Computed values

Within Boltzmann equation in the hybrid HSE06, Ga2GeTe (space group I-42d, tetragonal) is found to have a relative coherence contribution to the lattice thermal conductivity at 300 K (BTE, HSE06) of 1.00 %, a κ_L,max/κ_L,min at 300 K (HSE06, BTE) of 1.11, a lattice thermal conductivity along the least conductive direction at 300 K (BTE, HSE06) of 8.81 W m-1 K-1, a mean relative phonon linewidth at 300 K (BTE, HSE06) of 1.00 % and a directionally averaged HSE06 κ_L at 300 K of 9.4 W m-1 K-1.